r2SCAN, harmonic predicts that SrGaGeH [#156] has a band-edge frequency ratio f_upper/f_lower of the first phononic bandgap calculated with r2SCAN (1 if no gap exists) of 3.25, an upper limit of the r2SCAN phonon spectrum of 1310 1/cm, a lowest zone-center optical phonon frequency (r2SCAN, negative if imaginary) of 116 1/cm, a harmonic heat capacity at 298 K by r2SCAN of 76.8 J/(mol K), a mean vibration frequency of strontium atoms with the r²SCAN meta-GGA of 109 1/cm and a one-dimensional root-mean-square displacement of strontium at 298 K from r2SCAN of 0.100 Å.

GGA-PBE predicts that rock-salt NaBr [Fm-3m] has an average linear thermal expansion coefficient at 300 K of 44.34 ppm/°C, a thermodynamic Grüneisen parameter γth at 300 K of 1.760, a heat capacity at constant pressure (300 K) of 52.18 J/(mol K) and a third-law entropy at 298.15 K of 89.20 J/(mol K). Experimentally, it has a linear thermal expansion coefficient of 42 10⁻⁶/K (300 K), a Grüneisen parameter of 1.672 (rock salt, 300 K), a heat capacity of 52.3 J/(mol K) (B1, 298 K) and a standard entropy of 85.8 J/(mol K) (298.15 K).

PET-MAD corrected by r2SCAN, by thermodynamic integration predicts that MgCuGe [#62] has a melting point of 938 K, a ΔH_fus (DFT-corrected potential) of 45.9 kJ/mol and a ΔV/V on melting (DFT-corrected MLIP) of 7.2 %.

GGA-PBEsol gives B2 ScRu [#221] an average linear thermal expansion coefficient at 300 K of 8.914 ppm/°C, a thermodynamic Grüneisen parameter γth at 300 K of 1.670, a heat capacity at constant pressure (300 K) of 48.52 J/(mol K) and a third-law entropy at 298.15 K of 63.32 J/(mol K).

PET-OMAD-S (machine-learned potential) gives NaScSe₂ [#166] a lowest zone-centre optic mode frequency (negative when imaginary) of 126.9 1/cm, an average linear thermal expansion coefficient at 300 K of 18.09 ppm/°C, a linear thermal expansion coefficient perpendicular to the c axis at 300 K of 16.68 ppm/°C, a c-axis coefficient of thermal expansion (CTE) at 300 K of 20.90 ppm/°C, a thermodynamic Grüneisen parameter γth at 300 K of 1.369 and a heat capacity at constant pressure (300 K) of 97.28 J/(mol K).

GGA-PBEsol predicts that antifluorite Li2S [Fm-3m] (at 10 GPa) has a lowest zone-centre optic mode frequency (negative when imaginary) of 443.5 1/cm, an average linear thermal expansion coefficient at 300 K of 10.58 ppm/°C, a thermodynamic Grüneisen parameter γth at 300 K of 0.998, a heat capacity at constant pressure (300 K) of 57.48 J/(mol K) and a third-law entropy at 298.15 K of 48.00 J/(mol K). As measured, Li2S (cubic, Fm-3m) at ambient pressure has a standard entropy of 63 J/(mol K).

GGA-PBEsol predicts that BaAlSiH [#8] has an average linear thermal expansion coefficient at 300 K of 11.54 ppm/°C, a thermodynamic Grüneisen parameter γth at 300 K of 1.148, a heat capacity at constant pressure (300 K) of 74.36 J/(mol K) and a third-law entropy at 298.15 K of 95.16 J/(mol K).

LDA gives AlB2-type zirconium boride (ZrB2) [#191] (P = 10 GPa) a third-law entropy at 298.15 K of 32.49 J/(mol K). In the lab, ZrB2 (C32, P6/mmm) at ambient pressure shows a standard entropy of 35.84 J/(mol K).

GGA-PBEsol predicts that scheelite-type barium tungsten oxide (BaWO4) has an average linear thermal expansion coefficient at 300 K of 11.97 ppm/°C, a thermodynamic Grüneisen parameter γth at 300 K of 1.142, a heat capacity at constant pressure (300 K) of 118.20 J/(mol K) and a third-law entropy at 298.15 K of 156.12 J/(mol K). Measurements on it find a linear thermal expansion coefficient of 23 10⁻⁶/K (tetragonal, along c), a heat capacity of 133.8 J/(mol K) (298 K) and a standard entropy of 154.1 J/(mol K) (298 K).

PET-OMAD-S (machine-learned potential) gives FeSi-type RuSi [P213] a lowest zone-centre optic mode frequency (negative when imaginary) of 138.2 1/cm, an average linear thermal expansion coefficient at 300 K of 5.651 ppm/°C, a thermodynamic Grüneisen parameter γth at 300 K of 1.212, a heat capacity at constant pressure (300 K) of 43.88 J/(mol K) and a third-law entropy at 298.15 K of 48.26 J/(mol K).

PBEsol, harmonic, at constant volume predicts that Zr₉Be₈Si₄Te₃ [#189] has a PBEsol harmonic phonon heat capacity CV at 298 K of 485 J/(mol K).

PBEsol, with the coupling to phonons gives Pb [Fm-3m] (mu star: 0.09) an electronic specific heat coefficient γ of 2.42 mJ/(mol K²). In the lab, Pb (Fm-3m) shows a Sommerfeld coefficient of 3.13 mJ/(mol K²) (normal state, 99.99% pure, adiabatic vacuum calorimetry).

GGA-PBEsol gives rocksalt table salt (NaCl) an average linear thermal expansion coefficient at 300 K of 37.41 ppm/°C, a thermodynamic Grüneisen parameter γth at 300 K of 1.642, a heat capacity at constant pressure (300 K) of 50.42 J/(mol K) and a third-law entropy at 298.15 K of 71.58 J/(mol K). When it is measured, the linear thermal expansion coefficient is 40 10⁻⁶/K (cubic, single crystal, 298 K), the Grüneisen parameter is 1.59 (3-layer polytype, from measured expansion and compressibility, Cv taken as 3R), the heat capacity is 50.51 J/(mol K) (298 K) and the standard entropy is 72.1 J/(mol K) (halite, 298.15 K).

r2SCAN, harmonic, at constant volume predicts that YTiB4 [P6/mmm] has a harmonic heat capacity at 298 K by r2SCAN of 96.6 J/(mol K).

PBEsol, quasi-harmonic to first order, at constant pressure predicts that PaOs₂ [#122] has a Cp at 300 K (PBEsol) of 76.5 J/(mol K).

a learned potential, harmonic, at constant volume, on a structure that the potential relaxed and DFT didn't predicts that AgBe2AlS4 [R3m] has a harmonic heat capacity at 298 K by a learned potential of 160.0 J/(mol K).

self-consistent phonons (a learned potential corrected by r2SCAN, on DFT's structure as the potential relaxed it when warm) gives KBaVO₄ [#62] (temperature: 300) a S_vib (300 K, SCPH, r2SCAN-corrected MLIP) of 184.8 J/(mol K), a dynamical stabilization temperature (SCPH, r2SCAN-corrected potential) of 0.0 K and an anharmonicity score at 300 K for classical nuclei from SCPH with an r²SCAN-corrected ML potential of 0.23.

PBEsol+DMFT at 600 K with a fixed double counting predicts that KCo₂Se₂ [#139] (double counting: fixed, kelvin: 600) has a proportion of states on the magnetic ions at the poorer edge of the DMFT band gap, defined as 0 if the gap is absent or set by a broad band of 0.0 % and an electronic heat capacity coefficient by DMFT of 92.5 mJ/(mol K²).

PET-MAD, harmonic (on a structure that the potential relaxed and DFT didn't) gives Ag3Sb [Cmcm] an upper-to-lower edge frequency ratio of the lowest phonon band gap (machine-learning potential, 1 if no gap) of 1, a zero-point vibrational energy (ZPVE) from a machine-learning interatomic potential of 17.1 meV/atom, a MLIP vibrational entropy S_vib at 298 K of 189.6 J/(mol K) and a harmonic heat capacity at 298 K by a learned potential of 98.0 J/(mol K). When Ag3Sb (dyscrasite) is measured, the standard entropy is 167 J/(mol K) (298 K). When Ag3Sb (phase not stated) is measured, the heat capacity is 101.7 J/(mol K) (298 K).

a learned potential, harmonic, on a structure that the potential relaxed and DFT didn't predicts that ScBSe₃ [#12] (element: B) has an upper-to-lower edge frequency ratio of the lowest phonon band gap (machine-learning potential, 1 if no gap) of 1.1, a zero-point vibrational energy (ZPVE) from a machine-learning interatomic potential of 46.0 meV/atom, a MLIP vibrational entropy S_vib at 298 K of 148.5 J/(mol K), a B-projected average phonon frequency ⟨ω⟩ (ML potential) of 569 1/cm and a single-axis rms vibrational amplitude of boron at 298 K with a machine learning interatomic potential of 0.102 Å.

GGA-PBEsol gives tetra-auricupride (AuCu) (P = 6 GPa) a lowest zone-centre optic mode frequency (negative when imaginary) of 165.7 1/cm, an average linear thermal expansion coefficient at 300 K of 11.42 ppm/°C, a thermodynamic Grüneisen parameter γth at 300 K of 2.378, a heat capacity at constant pressure (300 K) of 49.48 J/(mol K) and a third-law entropy at 298.15 K of 76.72 J/(mol K). In the lab, AuCu (phase not stated) at ambient pressure shows a heat capacity of 11.9 cal/(mol K) (298.15 K) and a standard entropy of 19.1 cal/(mol K) (298.15 K). In the lab, AuCu (ordered, face-centred tetragonal, P4/mmm) at ambient pressure shows a linear thermal expansion coefficient of 13.3 10⁻⁶/K (293 K).

GGA-PBEsol gives LiBaBi [#194] a third-law entropy at 298.15 K of 130.59 J/(mol K).

a learned potential, harmonic, at constant volume, on a structure that the potential relaxed and DFT didn't predicts that LiAlSi3O8 [C2] (element: Li) has a harmonic heat capacity at 298 K by a learned potential of 199 J/(mol K).

GGA-PBEsol gives AlB2-type TiB2 [P6/mmm] a third-law entropy at 298.15 K of 27.159 J/(mol K). Experimentally, it has a standard entropy of 28.49 J/(mol K) (AlB2 type, 298 K).

GGA-PBEsol gives defect chalcopyrite cadmium gallium sulfide (CdGa2S4) (P = 3 GPa) a lowest zone-centre optic mode frequency (negative when imaginary) of 82.96 1/cm, an average linear thermal expansion coefficient at 300 K of 6.283 ppm/°C, a thermodynamic Grüneisen parameter γth at 300 K of 0.576, a heat capacity at constant pressure (300 K) of 156.24 J/(mol K) and a third-law entropy at 298.15 K of 207.76 J/(mol K). When CdGa2S4 (I-4) at ambient pressure is measured, the heat capacity is 162 J/(mol K) (300 K) and the standard entropy is 226.1 J/(mol K) (298 K, heat capacity integration).

PET-OMAD-S (machine-learned potential) gives LiBeSb [P4/nmm] a lowest zone-centre optic mode frequency (negative when imaginary) of 38.63 1/cm, an average linear thermal expansion coefficient at 300 K of 26.78 ppm/°C, a linear thermal expansion coefficient perpendicular to the c axis at 300 K of 20.70 ppm/°C, a c-axis coefficient of thermal expansion (CTE) at 300 K of 38.94 ppm/°C, a thermodynamic Grüneisen parameter γth at 300 K of 1.589 and a heat capacity at constant pressure (300 K) of 68.07 J/(mol K).

a learned potential, harmonic, at constant volume, on a structure that the potential relaxed and DFT didn't gives KIrTe₂ [#164] (element: Te) a harmonic heat capacity at 298 K by a learned potential of 96.0 J/(mol K).

PBEsol, quasi-harmonic to first order, at constant pressure, with the electrons' part, if any predicts that CuGaGe₂P₄ [#82] has a Cp at 300 K (PBEsol) of 175.2 J/(mol K).

PBEsol, quasi-harmonic to first order, at constant pressure, with the electrons' part, if any predicts that La₇Lu [#225] has a Cp at 300 K (PBEsol) of 207.2 J/(mol K).

PBEsol, quasi-harmonic to first order, at constant pressure, with the electrons' part, if any gives NaLuO2 [R-3m] a Cp at 300 K (PBEsol) of 86.4 J/(mol K).